{"formula": "ζ′-Au5Sn", "xc": "DFT (PBEsol)", "volume of the unit cell (hexagonal axes, 18 atoms) [Å³]": 321.8}
{"formula": "Au1 Hf15 O48 Sr16", "sg": "P-1", "xc": "r2SCAN meta-GGA", "unit cell volume [Å³]": 1091, "number of formula units Z": 1}
{"formula": "Co4PtNi8", "sg": "C2/m", "xc": "DFT (PBEsol)", "cell volume (26 atoms) [Å³]": 281.0, "volume per atom [Å³]": 10.81}
{"formula": "InAlTe3", "sg": "Cm", "xc": "r2SCAN meta-GGA", "volume of the conventional unit cell [Å³]": 796.6, "number of atoms in the cell": 20}
{"formula": "Hg4 S4 Te1 Zn1", "sg": "I-4", "xc": "LC-ωPBE", "unit-cell volume [Å³]": 498.1, "number of formula units Z": 2}
{"formula": "Cs2Pt3S2Se2", "sg": "Fmm2", "xc": "PET-OMAD-S+D3(BJ) (machine-learned potential)", "volume of the conventional unit cell (Z = 4) [Å³]": 900.6}
{"formula": "Hg1 Mg1 S8 Tm4", "sg": "F-43m", "xc": "DFT-LDA", "unit-cell volume [Å³]": 1293, "number of formula units Z": 4}
{"formula": "AlTaO4", "sg": "R-3m", "xc": "DFT (PBE)", "volume of the conventional unit cell (hexagonal axes) [Å³]": 174.7, "number of atoms in the cell": 18}